PBEsol+DMFT run on Ti₄CN₃ (Amm2) finished: electronic specific heat coefficient = 24.080 mJ/(mol K²)